Simulation summary

r²SCAN+U run on FeLiO10Se4 (Pnc2), 300 K finished: third-order force as a percentage of the second-order force for classical thermal displacements = 16, percent of heat-carrying phonon scattering due to four-phonon processes = 11, percentage of lattice thermal conductivity from wave-like tunnelling = 24
DFT-r2SCAN run on Al3Ge4Tb2 (Cmce) finished: volume per atom = 19.2 Å3/atom
r²SCAN+U+rVV10 run on FeTe3O7Cl (P21/c) finished: C44 = 30.3 GPa, C55 = 21.3 GPa, C66 = 20.3 GPa, C15 = -0.1 GPa, C25 = -2.6 GPa, C35 = 0.2 GPa
DFT-r2SCAN run on NbMoMn4 (F-43m) finished: rigidity modulus = 82.4 GPa, Young's modulus = 200 GPa, Poisson's coefficient ν = 0.21, mass density = 7.94 g/cm^3, bulk modulus B = 117 GPa, universal anisotropy index A^U = 0.00
N12 run on FeIrSi2Y(100) surface (I-4m2), 4.0 Å thick finished: E_vac − EF = 3.78 eV
DFT-HSE06 run on amorphous AlN, interstitial C (remark: this method missed its lab check in oxides; a learned potential made the glass) finished: standard deviation of the vertical -2 → -1 trap level above the valence band edge, taken over sites = 0.43 eV, standard deviation of the vertical -3 → -2 trap level above the valence band edge, taken over sites = 0.50 eV
r²SCAN+rVV10 run on orthorhombic GeS (Pnma), V_Ge× defect, μ_Ge at the Ge-rich limit finished: energy of formation with atoms fixed at their unrelaxed positions = 1.97 eV, total moment difference (final − initial) = 0.0 μB
DFT-r2SCAN run on Cu2Ge2Ho (I4/mmm) finished: ε″ (interband, 0.5 eV) = 25, ε″ (interband, 0.75 eV) = 26, ε″ (interband, 1 eV) = 29, ε″ (interband, 1.25 eV) = 27, ε″ (interband, 1.5 eV) = 28, ε″ (interband, 2 eV) = 15